Computed values

r²SCAN run on kyanite (Al2SiO5), Mo_Si defect (site 2 of 2), 1 in 4 finished: net spin moment of the cell = 2 μB, largest spin moment on one atom = 1.100 μB
LDA run on Mo4GaS8 (space group F-43m), Se substituting for S (3-fold site), 12.5% Se finished: net spin moment of the cell = 0.000 μB, largest spin moment on one atom = 0.000 μB
PBEsol+SOC run on hexagonal LiO (space group P63/mmc, no. 194), Sc_Li defect (site 1 of 2), 1 in 16 finished: net spin moment of the cell = 1.999 μB, largest spin moment on one atom = 0.527 μB, largest orbital moment on one atom, in size = 0.004 μB
r²SCAN+rVV10 run on trigonal Rb3NaW2O8 (space group P-3m1, no. 164), Cl_O defect (2-fold site), 1 in 24 finished: net spin moment of the cell = 1 μB